Calculated properties

* BN [P63/mmc], carriers: holes: a model fitted to full electron-phonon transport (PBEsol, on bands fitted to HSE06's) optimised power factor S²σ for hole doping (directional mean, model calibrated on full matrix elements) 210 μW/(cm K²)